DFT results

Mg2ZnO3 (space group R3m) by r²SCANh -> magnetic moment 0.00 μB/formula unit
LiYbAs (space group P63/mmc) by r²SCAN -> magnetic moment 0.00 μB/formula unit